Simulation summary

## calcite-type ScBO3
PBEsol, with HSE06's band energies results
relative contribution of acoustic phonons to the resistivity for conduction electrons, to the nearest 5 per cent: 0.00 %
momentum relaxation time τm of electrons: 17 fs
electron mobility along the highest-mobility axis (full matrix elements): 21 cm²/(V s)
magnitude of the Seebeck coefficient at an electron concentration of 10¹⁸ cm⁻³ in that model: 580 μV K⁻¹
m*_DOS (electrons, HSE06 bands): 2.95 m_e
ab-plane electron mobility μe for tetragonal, trigonal or hexagonal symmetry: 21 cm²/(V s)

## AgZn2BO4 [I-42m]
PBEsol, with HSE06's band energies results
relative contribution of acoustic phonons to the resistivity for conduction electrons, to the nearest 5 per cent: 5 %
momentum relaxation time τm of electrons: 32 fs
electron mobility along the highest-mobility axis (full matrix elements): 180 cm²/(V s)
magnitude of the Seebeck coefficient at an electron concentration of 10¹⁸ cm⁻³ in that model: 300 μV K⁻¹
m*_DOS (electrons, HSE06 bands): 0.33 m_e
ab-plane electron mobility μe for tetragonal, trigonal or hexagonal symmetry: 180 cm²/(V s)